First-principles data

## La3Ir3Ga (Cmcm)
r2SCAN results
energy above the ground-state hull: 40 meV atom⁻¹
E_coh: 5.94 eV atom⁻¹
total density of states (TDOS) at EF: 0.45 per eV per atom
band value of the electronic specific heat coefficient: 7.42 mJ/(mol K²)
crystallographic density Dx: 11.05 g/cm^3
formation energy per atom including spin-orbit coupling: -0.779 eV atom⁻¹

## Sc2PdSi3 (scandium palladium silicide) (Cm)
r2SCAN results
energy above the ground-state hull: 83 meV atom⁻¹
E_coh: 5.11 eV atom⁻¹
total density of states (TDOS) at EF: 0.39 per eV per atom
band value of the electronic specific heat coefficient: 5.52 mJ/(mol K²)
crystallographic density Dx: 4.78 g/cm^3